Calculated properties

Mg₂GeSiN₄ (Pmn2₁, No. 31), Si-site vacancy (V_Si), in the growth that favours it most | r²SCAN with HSE06 band edges (remark: further charges may be stable) | energy of formation for net charge -2 with the electron chemical potential at the VBM 12.49 eV | energy of formation for net charge -3 with the electron chemical potential at the VBM 15.40 eV | energy of formation for net charge -4 with the electron chemical potential at the VBM 19.15 eV
CuCdAlTe₃ (Cm, No. 8), In at the Cd position (In_Cd), in the growth that favours it most | r²SCAN+rVV10 with HSE06 band edges | energy of formation for net charge +1 with the electron chemical potential at the VBM -0.15 eV | energy of formation for net charge -1 with the electron chemical potential at the VBM 2.33 eV